Calculated properties

ZnW2Cu12 (C2/m) was studied in DFT-r2SCAN, where its mean separation ⟨d⟩ between tungsten and its 12 closest neighbors equals 2.649 Å and its mean separation ⟨d⟩ between zinc and its 12 closest neighbors equals 2.649 Å.